Simulation summary

crystal, symmetry, theory, result
body-centered cubic zirconium, -, HSE06, conventional cell volume (2 atoms) 45.90 Å³; volume per atom 22.95 Å³
SiTa, #119, PBEsol, volume of the conventional unit cell 65.96 Å³; number of atoms in the cell 4; volume per atom 16.49 Å³
GaInNAs, #31, LDA, unit-cell volume 145.3 Å³; number of formula units Z 2
ZnSbP, P3m1, rSCAN, unit-cell volume (Z = 1) 59.92 Å³; volume per atom 19.97 Å³
Lu3InC, #221, r2SCAN, volume of the unit cell 108.3 Å³; number of formula units Z 1; volume per atom 21.66 Å³
Mn3As, #63, r2SCAN, cell volume (16 atoms) 244.6 Å³; volume per atom 15.29 Å³
BiSc5Te4, Immm, r2SCAN+rVV10, unit cell volume (20 atoms) 509.4 Å³; volume per atom 25.47 Å³
Zn2SSe, #160, r2SCAN, unit cell volume (hexagonal axes) 507.0 Å³; number of atoms in the cell 24; volume per atom 21.13 Å³
AlGaSb2, #156, PET-OMAD-S (machine-learned potential), cell volume 115.3 Å³; number of formula units Z 1; volume per atom 28.82 Å³
TiMoN, #156, TPSS, unit-cell volume (3 atoms) 36.61 Å³; volume per atom 12.20 Å³
Cs2AgCuBr5, #123, r2SCAN+rVV10, unit cell volume (9 atoms) 297.9 Å³
HfZr3Se8, I-42m, PBEsol, cell volume (24 atoms) 560.3 Å³; volume per atom 23.34 Å³
trilithium niobate, #217, PBE0, volume of the conventional unit cell 590.1 Å³; number of formula units Z 8
Mn2V4O13, #12, r2SCAN+U, conventional cell volume 461.3 Å³; number of formula units Z 2
V5NiGa2, #115, r2SCAN, volume of the unit cell (Z = 1) 104.0 Å³; volume per atom 13.00 Å³
cadmium niobate, #227, PBEsol, cell volume (Z = 8) 1115 Å³
Sn4H8N2S2, #15, rVV10, unit cell volume 1049 Å³; number of formula units Z 4
ThGa2Si2, P63/mmc, r2SCAN, unit cell volume (10 atoms) 223.3 Å³
Cs2SnGeBr6, Cm, r2SCAN+rVV10, unit-cell volume 736.2 Å³; number of formula units Z 2
Sr6ZnAl, #47, MACE-MPA-0 (machine-learned potential), unit cell volume 333.5 Å³; number of formula units Z 1
PtIn2, #225, r2SCAN, cell volume (12 atoms) 262.9 Å³; volume per atom 21.91 Å³
LiSrBO3, #14, r2SCANh, conventional cell volume 279.4 Å³; number of formula units Z 4
Sc2InGaO6, #146, r2SCAN, unit-cell volume (hexagonal axes) 343.0 Å³; number of formula units Z 3; volume per atom 11.43 Å³
HfZrSe2Te2, #164, rVV10, unit cell volume (6 atoms) 170.9 Å³; volume per atom 28.49 Å³